Computed values

Cs2SiAs2 (space group Ibam)
functional: DFT-r2SCAN
conventional cell volume (20 atoms): 723.2 Å³

MgBr2·6H2O (space group C2/m)
functional: r²SCAN+rVV10
cell volume: 445.2 Å³
number of formula units Z: 2
volume per atom: 10.60 Å³

Pb2Li5 (space group R-3m)
functional: DFT-r2SCAN
unit cell volume (hexagonal axes, Z = 3): 401.7 Å³

Al2ZnGeN4 (space group I-42m)
functional: DFT-r2SCAN
conventional cell volume (16 atoms): 174.2 Å³